DFT results

At the G0W0 from r2SCAN level, Y5Ge2Bi2 [Cmce] shows a lifetime of electrons at 2 eV by G0W0 of 4.4 fs, an inelastic mean free path of electrons at 2 eV by G0W0 of 1.25 nm, an inelastic mean free path of electrons at 5 eV by G0W0 of 0.3 nm, a lifetime of holes at 2 eV by G0W0 of 7.9 fs and an inelastic mean free path of holes at 2 eV by G0W0 of 1.3 nm. According to G0W0 from r2SCAN, Pd₄Cu₅Sb [P1̄] has a lifetime of electrons at 2 eV by G0W0 of 12.0 fs, an inelastic mean free path of electrons at 2 eV by G0W0 of 11.1 nm, an inelastic mean free path of electrons at 5 eV by G0W0 of 2.2 nm, a lifetime of holes at 2 eV by G0W0 of 8.6 fs and an inelastic mean free path of holes at 2 eV by G0W0 of 0.9 nm. At the G0W0 from r2SCAN level, NbW₃ [Fm3̄m] shows a lifetime of electrons at 2 eV by G0W0 of 24.2 fs, an inelastic mean free path of electrons at 2 eV by G0W0 of 19.8 nm, an inelastic mean free path of electrons at 5 eV by G0W0 of 1.8 nm, a lifetime of holes at 2 eV by G0W0 of 11.3 fs and an inelastic mean free path of holes at 2 eV by G0W0 of 5.1 nm. At the G0W0 from r2SCAN level, CaScHg₂ [Fm3̄m] shows a lifetime of electrons at 2 eV by G0W0 of 2.6 fs, an inelastic mean free path of electrons at 2 eV by G0W0 of 1.0 nm, an inelastic mean free path of electrons at 5 eV by G0W0 of 0.2 nm, a lifetime of holes at 2 eV by G0W0 of 2.4 fs and an inelastic mean free path of holes at 2 eV by G0W0 of 2.1 nm.